[r2SCAN] Pb2Hg4O19N6 (space group Fd-3m): energy above hull (E_hull) = 0.0 meV/atom, cohesive energy (E_coh) = 3.43 eV atom⁻¹, ρ = 5.69 g/cm³, E_form (SOC) = -0.494 eV atom⁻¹
[r2SCAN] Hg2NaCs3H8 (space group P-3m1): mean atomic volume = 21 A^3/atom
[r2SCAN] Ga4BaO7 (space group Pmn2_1): vibrational free energy at 50 K = 66 meV/atom, vibrational free energy at 100 K = 63 meV/atom, vibrational free energy at 200 K = 51 meV/atom, vibrational free energy at 298 K = 32 meV/atom, vibrational free energy at 600 K = -64 meV/atom, vibrational free energy at 1000 K = -245 meV/atom
[r2SCAN] AgCu2Mg8 (space group C2/m): hyperbolic spectral bandwidth Δ(ħω) = 0.00 eV, average interband contribution to Im(ε) in the 800–2500 nm range = 47
[r2SCAN] V2Cu3PbO8Cl2 (space group Ibam), calculated at 300 K: frequency at which the normalised accumulated lattice thermal conductivity for 100 nm crystallites reaches 50% = 72 cm^-1, frequency at which the normalised accumulated lattice thermal conductivity for 100 nm crystallites reaches 90% = 302 cm^-1
[r2SCAN+U] RhFe3Zn2O8 (space group R-3m): maximum integrated spin magnetization within an atomic sphere = 4.01 μ_B
[r2SCAN] SnAu12Ag3 (space group P4/mmm): Fermi-level density of states g(EF) in the presence of SOC = 0.31 per eV per atom
[r2SCAN] Pb2CuB2O6 (space group P2_1/c), calculated at 300 K: lattice contribution to the thermal conductivity along a within one grain of size 100 nm = 1.3 W/(m K), grain-interior phonon thermal conductivity parallel to b at 100 nm grain size = 1.3 W/(m K), intragrain lattice thermal conductivity along c for a grain size of 100 nm = 1.2 W/(m K)